Computed values

Ti5NbO12 in C2/m, (110) surface, ending in O over O and 2 Ti
functional: r2SCAN
surface formation energy: 1.25 J/m2

chalcopyrite BeSiAs2 (101)
functional: r2SCAN+rVV10
surface formation energy: 1.22 J/m2

Ti4C3 (201) in Cmmm
functional: r2SCAN
surface formation energy: 1.84 J/m2

Li3Sn4Se8 (0001) in R-3m
functional: r2SCAN+rVV10
surface formation energy: 0.42 J/m2

Cu2CdSiTeS3 (001) in Cm
functional: r2SCAN
remark: may be polar
surface formation energy: 0.83 J/m2

NaScSe2 (10-14) in R-3m
functional: r2SCAN+rVV10
surface formation energy: 0.52 J/m2

Y5PdCu4 (110) in P4/mmm, 7.3 Å film
functional: PET-OMAD-S (machine-learned potential)
surface formation energy: 1.04 J/m2

CrB2 (20-21) in P6_3/mmc, no spin
functional: r2SCAN
surface formation energy: 2.79 J/m2

Hf4AlSi4 (010) in C2/m, outermost layer Hf4AlSi4, subsurface Hf4AlSi4
functional: r2SCAN
surface formation energy: 2.12 J/m2

Hf4CoPd11 in C2/m, (201) surface
functional: r2SCAN
surface formation energy: 2.02 J/m2

LaAg8Al4 (310) in I4/mmm
functional: r2SCAN
surface formation energy: 1.15 J/m2

Cd3Zn13O2S14 (201) in P-4m2
functional: r2SCAN
remark: may be polar
surface formation energy: 0.60 J/m2

rutile MoO2 (101), 7.8 Å film
functional: LDA
remark: doubtful: it includes the strain energy of another functional's geometry
surface formation energy: 0.88 J/m2

CuAlSiTe4 in I-4, (101) surface
functional: r2SCAN+rVV10
surface formation energy: 0.56 J/m2

Cd4ZnBe3S8 in C2, (121) surface
functional: r2SCAN+rVV10
surface formation energy: 0.66 J/m2

Na11CuC12O12N12 (100) in C2
functional: r2SCAN
surface formation energy: 0.57 J/m2

NaAl4W3Re4O27 (110) in Pmc2_1
functional: r2SCAN
surface formation energy: 1.11 J/m2

Ca3SbBO3 in P63/mmc, (0001) surface
functional: r2SCAN
remark: may be polar
surface formation energy: 1.15 J/m2

InN (110) in Pnnm
functional: r2SCAN
remark: perhaps lowered by a distortion
surface formation energy: 1.48 J/m2

Ca3Ga2O6 (010) in P2_1/c
functional: r2SCAN
surface formation energy: 0.96 J/m2

ullmannite-type PdSbSe (110), outermost layer Se, subsurface Pd2SbSe
functional: r2SCAN
surface formation energy: 0.72 J/m2

ScBr3 in R-3, (10-17) surface
functional: r2SCAN+rVV10
surface formation energy: 0.22 J/m2

Hg2GeSiP4 (100) in I-4
functional: r2SCAN
surface formation energy: 0.76 J/m2

HfNbMn3Ge in P63mc, (21-30) surface
functional: r2SCAN
surface formation energy: 1.99 J/m2

Ga7AlP8 in F-43m, (331) surface
functional: r2SCAN
remark: may be polar
surface formation energy: 1.20 J/m2

ordered ZnTe0.5S0.5 (110) in I-42d
functional: r2SCAN+rVV10
surface formation energy: 0.52 J/m2

ordered TiTa0.5Nb1.5 (010) in P-1, 10.7 Å film
functional: HSE06
remark: doubtful: it includes the strain energy of another functional's geometry
surface formation energy: 2.37 J/m2

K2MnS2 in Ibam, (110) surface, ending in K over S
functional: r2SCAN+rVV10
surface formation energy: 0.40 J/m2

Sc4C3 in I-43d, (100) surface
functional: r2SCAN+rVV10
remark: may be polar
surface formation energy: 2.35 J/m2

ilmenite-type CaSnO3 (10-17)
functional: r2SCAN
surface formation energy: 1.10 J/m2

ordered Mg0.5Cd0.5Se (001) in P-4m2
functional: r2SCAN
surface formation energy: 0.53 J/m2

Mn12Fe17 (100) in I-43m
functional: r2SCAN
surface formation energy: 1.98 J/m2